* F-43m ZnTe(110) on P-4m2 InGaSb2(100) [zincblende (110)], fit 3: HSE (remark: this method missed its lab check) valence-band offset (film minus the substrate) -0.82 eV, conduction-band offset (film minus the substrate) 1.10 eV
* GaAlTeO6 (100) (space group P4_2nm), terminated by 3 O, with GaAlTe beneath: r²SCAN height of occupied surface states above the valence-band maximum (VBM) 0.54 eV, energy separation of unfilled surface states below the conduction-band bottom 0.11 eV, isotropic surface stress f (tensile positive) 1.5 N/m
* Ga2AsP(112) [P-4m2] [zincblende (110)]/Si(110) [Fd-3m] stack, fit 2: HSE (remark: not checked against measurements) valence-band offset (film minus the substrate) -0.07 eV, conduction-band offset (film minus the substrate) 0.56 eV
* Cs2LiScCl6 (space group R-3m), interstitial H: r2SCAN+rVV10 with HSE06 band edges ZPL (h⁺ capture at q = -1) 3.42 eV, lattice reorganization energy λ (h⁺ capture, initial q = -1) 1.36 eV, average vibrational quantum for hole capture by a center of charge -1 64 meV, lower bound on the Huang–Rhys factor S for hole capture in charge state -1 21.3, classical barrier for nonradiative hole capture in charge state -1 0.78 eV, peak photon energy emitted if hole capture by the -1 charge state is radiative 2.06 eV